- AlGaHfMoO8 in #8: DFT-PBEsol unit cell volume (24 atoms) 293.0 Å³, volume per atom 12.21 Å³
- NbW7 in #123: DFT (r2SCAN) cell volume (8 atoms) 129.0 Å³
- VMnFeIn in F-43m: DFT (r2SCAN) (remark: doubtful) unit cell volume 246.3 Å³, number of formula units Z 4
- platinum: DFT-PBE volume of the conventional unit cell 62.46 Å³, number of atoms in the cell 4
- Zr2CrMnCo2 in #63: hybrid DFT (HSE06) (remark: doubtful: the cell isn't fully relaxed) unit cell volume 401.8 Å³, number of formula units Z 4, volume per atom 16.74 Å³
- TaNb2PO10 in #99: DFT-PBEsol conventional cell volume (Z = 1) 231.8 Å³
- CaMgGe in #216: BLYP+D3 cell volume V 303.1 Å³, number of atoms in the cell 12
- MoFeCu2 in Pmmm: EAM (force field) (remark: doubtful: it relaxed to a cell whose proportions differ from the given one's by over 8%) unit cell volume 53.14 Å³, number of formula units Z 1
- PbPt(PO4)2 in #12: DFT (r2SCAN) cell volume (24 atoms) 310.1 Å³
- SrMg2Cu in #63: DFT (r2SCAN) volume of the conventional unit cell 403.5 Å³, number of atoms in the cell 16
- PbSrHfZrO6 in F-43m: DFT-PBEsol unit-cell volume 560.9 Å³, number of formula units Z 4
- dihafnium selenide in #194: WC volume of the unit cell 122.5 Å³, number of atoms in the cell 6, volume per atom 20.42 Å³